{"compound": "GaN (0001)/Ni2In3 interface", "method": "DFT-r2SCAN", "interface energy [J m-2]": 1.68}
{"compound": "Ge (111)/IrO2 interface", "method": "DFT-r2SCAN", "interface energy [J m-2]": -1.75}
{"compound": "Ge (110)/Ru2P interface", "method": "DFT-r2SCAN", "interface energy [J m-2]": 0.57}
{"compound": "InGaP2 (110)/Y3Si5 interface", "method": "DFT-r2SCAN", "interface energy [J m-2]": -0.18}
{"compound": "Si (111)/MnSi interface", "method": "DFT-r2SCAN", "interface energy [J m-2]": 1.18}
{"compound": "SiGe (100)/In interface", "method": "DFT-r2SCAN", "interface energy [J m-2]": 0.50}
{"compound": "BeTe (001)/Zr5Ge3 interface", "method": "DFT-r2SCAN", "interface energy [J m-2]": 0.59}
{"compound": "4H-SiC (000-1)/LaNi3 interface", "method": "DFT-r2SCAN", "interface energy [J m-2]": 0.79}
{"compound": "4H-SiC (0001)/CaAu5 interface", "method": "DFT-r2SCAN", "interface energy [J m-2]": 1.52}
{"compound": "BeTe (110)/TiSi2 interface", "method": "DFT-r2SCAN", "interface energy [J m-2]": 1.20}
{"compound": "Ga2AsP (001)/Sr interface", "method": "DFT-r2SCAN", "interface energy [J m-2]": -2.67}
{"compound": "F-terminated diamond (100)/VAu2 interface", "method": "DFT-r2SCAN", "interface energy [J m-2]": -3.22}